compound & symmetry & functional & bare plasma frequency ω$_{pl}$ [eV] & rms band velocity at the Fermi level [×10⁵ m/s] & ρ·λ [×10⁻¹⁶ Ω m²] & lowest Drude plasma frequency [eV] & ħω_p (max) [eV] & product of resistivity and electron mean free path along the most favourable axis [×10⁻¹⁶ Ω m²] \\
\hline
Sc$_3$Mg$_2$Zn$_2$ & C2/m, #12 & DFT (r2SCAN) & 3.15 & 3.03 & 16.1 & 2.70 & 3.60 & 12.7 \\
CePtAl$_2$ & Cmcm, #63 & DFT (r2SCAN) & 2.84 & 3.43 & 23.5 & 2.48 & 3.26 & 18.7 \\
Y$_2$PdAu$_3$ & Pmm2, #25 & DFT (r2SCAN) & 4.97 & 6.27 & 13.3 & 4.56 & 5.25 & 11.9 \\
Ti$_6$PtSe$_2$ & P$\bar{6}$2m, #189 & DFT (r2SCAN) & 2.74 & 3.16 & 21.3 & 1.62 & 4.16 & 9.60 \\